Calculated properties

G-La2Si2O7 by r²SCAN → unit-cell volume (44 atoms) 631.4 Å³
ZnCu2SiO4 (space group C2/m, monoclinic) by HSE → unit-cell volume (16 atoms) 166.8 Å³
Mo2Gd2O7 (space group I41/a, tetragonal) by r²SCAN+U → unit-cell volume (Z = 4) 559.2 Å³, volume per atom 12.71 Å³
LiBiZr2O6 (space group P4/mmm) by GGA-PBE → unit-cell volume 140.6 Å³, number of formula units Z 1